DFT results

Task: estimate the r2SCAN+rVV10 result for C12H10Cu2N4O8 (P21/c).
Answer: monolayer thickness between outermost atomic centers 8.82 Å, basal spacing of the crystal 7.88 Å and shortest distance between atoms in adjacent layers 2.25 Å